DFT results

Q: What does r²SCAN with spin-orbit coupling, self-consistent give for YCo5 [Imma]?
A: The self-consistent anisotropy constant K in r2SCAN is 3.12 MJ/m³ and the self-consistent anisotropy energy per magnetic atom in r2SCAN is 0.323 meV.

Q: What does r2SCAN give for Ba7Ag(BO3)6 [P-1]?
A: The mean phonon frequency is 426 cm-1, the Debye temperature of the mean phonon frequency is 818 K, the widest phonon gap is 220 cm-1, the zero point energy is 79.3 meV/atom and the isochoric specific heat at 298 K is 0.399 J/(g K).

Q: What does r2SCAN give for CaScMgPt2 [I-4m2]?
A: The interband ε2 (3 eV) is 10 and the interband ε2 (5 eV) is 8.2.

Q: What does r2SCAN give for SnGeO4 [Cmmm]?
A: The volume is 10.7 Å³/atom.